DFT results

formula & theory & work of separation [J/m²] & shortest distance across [Å] & interface dipole [eV] \\
\hline
F$\bar{4}$3m AlP(100) deposited on P2$_1$/c ZnAs$_2$(100) & r2SCAN+rVV10 & 0.91 & 2.31 & 0.61 \\
Pnma LaInO$_3$(001) deposited on Pnnm RuSb$_2$(010) & r2SCAN+rVV10 & 1.06 & 2.04 & -0.75 \\